| formula | symmetry | functional | cell volume [Å³] | number of formula units Z | volume per atom [Å³] |
|---|---|---|---|---|---|
| SnPbGe2Te6 | P312 | rVV10 | 336.8 | 1 | 33.68 |